First-principles data

half-Heusler URhSb | r2SCAN | cell volume (12 atoms): 283.3 Å³